orthorhombic Co₂FeScSb₂ (space group Pmn2₁, No. 31) by r2SCAN → magnitude of the Fe spin magnetic moment with spin-orbit coupling 3.03 μB, total spin moment (SOC included) 3.01 μB per formula unit